DFT results

NaAlTe2 in I4/mcm, tetragonal | SCAN+rVV10 | formation energy -0.76 eV/atom